{"formula": "cristobalite-type BPO4", "sg": "I-4", "xc": "MACE-MPA-0 (machine-learned potential)", "cell volume V (12 atoms) [Å³]": 132.9, "volume per atom [Å³]": 11.07}
{"formula": "monoclinic HgZn5STe3Se2", "sg": "#6", "xc": "DFT-PBEsol", "volume of the unit cell [Å³]": 305.0, "number of formula units Z": 1, "volume per atom [Å³]": 25.42}
{"formula": "α-Bi", "xc": "RPBE", "unit-cell volume (hexagonal axes) [Å³]": 235.0, "number of atoms in the cell": 6}
{"formula": "trigonal InBi2Ga3N6", "sg": "#157", "xc": "DFT-PBEsol", "cell volume V [Å³]": 176.4, "number of formula units Z": 1, "volume per atom [Å³]": 14.70}
{"formula": "Co6SiSb", "sg": "P4/mmm", "xc": "MACE-MPA-0 (machine-learned potential)", "cell volume [Å³]": 93.26, "number of formula units Z": 1, "volume per atom [Å³]": 11.66}
{"formula": "trigonal ordered Sr0.5Ca0.5AuSi", "sg": "#164", "xc": "DFT-r2SCAN", "unit cell volume (6 atoms) [Å³]": 139.3}
{"formula": "orthorhombic ordered Sn0.125Ge0.875", "sg": "#25", "xc": "DFT-PBE", "unit cell volume (8 atoms) [Å³]": 203.1}
{"formula": "SnBrF", "sg": "P4/nmm", "xc": "rev-vdW-DF2", "conventional cell volume [Å³]": 129.7, "number of formula units Z": 2}
{"formula": "tetragonal Zr8Co2NiPd", "sg": "#89", "xc": "AM05", "cell volume V [Å³]": 216.9, "number of formula units Z": 1}
{"formula": "tetragonal InAg2Sb", "sg": "#123", "xc": "DFT-r2SCAN", "conventional cell volume (Z = 1) [Å³]": 94.98}
{"formula": "orthorhombic HfZr2TiO8", "sg": "#35", "xc": "DFT-r2SCAN", "volume of the unit cell [Å³]": 291.2, "number of formula units Z": 2}
{"formula": "tetragonal ordered Cd0.5Hg0.5S", "sg": "#115", "xc": "DFT-PBEsol", "cell volume [Å³]": 100.6, "number of atoms in the cell": 4}
{"formula": "rhombohedral SnGeSe2", "sg": "#166", "xc": "MACE-MPA-0 (machine-learned potential)", "unit-cell volume (hexagonal axes) [Å³]": 300.3, "number of formula units Z": 3}
{"formula": "Y2Sc2GaN5", "sg": "Cm", "xc": "PET-OMat-S (machine-learned potential)", "cell volume V [Å³]": 254.7, "number of atoms in the cell": 20}
{"formula": "trigonal GdY2N3", "sg": "#164", "xc": "DFT-PBEsol", "volume of the unit cell (6 atoms) [Å³]": 87.09}
{"formula": "Zn2PaPuO8", "sg": "Cmmm", "xc": "DFT-r2SCAN", "unit-cell volume [Å³]": 307.4, "number of formula units Z": 2, "volume per atom [Å³]": 12.81}
{"formula": "orthorhombic Mg2TiO4", "sg": "#55", "xc": "DFT-r2SCAN", "volume of the conventional unit cell (Z = 2) [Å³]": 142.5}
{"formula": "Cs2CoO2", "sg": "I4/mmm", "xc": "r2SCAN+rVV10", "unit cell volume [Å³]": 259.7, "number of formula units Z": 2}
{"formula": "cubic SrVO3", "sg": "Pm-3m", "xc": "PET-OMat-S (machine-learned potential)", "unit cell volume (Z = 1) [Å³]": 59.76}
{"formula": "alpha-Mg2C3", "xc": "PBEsol+D3(BJ)", "unit-cell volume (Z = 2) [Å³]": 121.7}
{"formula": "monoclinic Cs2AlVTe4", "sg": "#5", "xc": "DFT-r2SCAN", "unit-cell volume [Å³]": 675.1, "number of atoms in the cell": 16, "volume per atom [Å³]": 42.20}
{"formula": "tetragonal ordered CdS0.25Se0.5Te0.25", "sg": "#115", "xc": "PET-MAD-S 1.6 (machine-learned potential)", "unit-cell volume (8 atoms) [Å³]": 235.1, "volume per atom [Å³]": 29.39}
{"formula": "hexagonal Sr3AuSi5", "sg": "#189", "xc": "DFT-r2SCAN", "unit cell volume [Å³]": 208.7, "number of formula units Z": 1}
{"formula": "rhombohedral Pt2Ge3Se5", "sg": "#166", "xc": "DFT-r2SCAN", "unit-cell volume (hexagonal axes, Z = 3) [Å³]": 597.1, "volume per atom [Å³]": 19.90}